Computed values

crystal  space group  functional  result
In$_{4}$GaB$_{2}$P$_{7}$  Imm2  DFT (r2SCAN)  volume of the conventional unit cell 567.1 Å³; number of formula units Z 2; volume per atom 20.25 Å³
AgAuI6  P-1  r2SCAN+rVV10  unit cell volume (Z = 1) 323.3 Å³; volume per atom 40.41 Å³